Simulation summary

[r2SCAN] ZrNa2F6 (P-62m, no. 189): lowest ω_opt(Γ) (< 0 if imaginary) = 59.82 1/cm, one-third of the trace of the high-frequency dielectric tensor = 2.331, directionally averaged long-wavelength refractive index = 1.527, extraordinary minus ordinary refractive index = 0.050
[r2SCAN] L12 Ni3Co (Pm-3m, no. 221): real part of the dielectric constant at a wavelength of 633 nm = -15, ε″(633 nm) = 22
[GAM] Ni8Co3Fe (P-31m, no. 162), (10-10) facet, 11.0 Å film: density of electronic states g(E) within roughly 0.2 eV on either side of the Fermi level = 1.337 states/eV per atom, spin polarisation in the vicinity of the Fermi level = -72.44 %, largest atomic spin magnetic moment = 2.983 Bohr magnetons
[r²SCAN+rVV10] Tl2Se (P-3m1): ρ_calc = 8.57 g/cm^3, decomposition energy ΔEd (compound minus competing phases) = 15 meV per atom, energy of cohesion = 2.88 eV per atom, N(EF) = 0.03 per eV per atom; vs measured: Tl2Se (phase not stated): cohesive energy 2.37 eV per atom (heats of formation); Tl2Se (tetragonal, P4/n): density 9.05 g/cm³
[r²SCAN with spin–orbit coupling] SnHgTl2Se4 (I-42m, no. 121) (remark: The undoped crystal's own electrons and holes change the coefficient by 10 μV/K or more up to 10¹⁹ per cm³ at 900 K, and the second set's often at heavier doping and lower temperature too. Those values hang on the gap, and on giving electrons and holes the same relaxation time. r2SCAN usually makes a gap too narrow. HSE06 gives these bands a gap of 0.91 eV): thermopower S (undoped, a direction, 600 K) = -13 μV K⁻¹, thermopower S (undoped, a direction, 900 K) = -41 μV K⁻¹, undoped thermopower at 600 K with ∇T along c = -494 μV K⁻¹, undoped thermopower at 900 K with ∇T along c = -377 μV K⁻¹
[r²SCAN+U] TiMnSm2O6 (P2_1/c, no. 14): Λ50 (r2SCAN+U phonon BTE, 300 K) = 49.3 nm, four-phonon scattering fraction for heat-carrying modes at room temperature from the Boltzmann transport equation with r2SCAN+U = 9.5 %
[r2SCAN] ZnLiKP2O7 (Pmc2_1, no. 26): hole effective mass along c = 3.4 m0, effective hole mass parallel to b = 6.0 m0, hole effective mass along [100] = 28 m0
[r²SCAN+rVV10+SOC] ZnSn2SSe2 (P3m1, no. 156): formation energy per atom = -0.46 eV per atom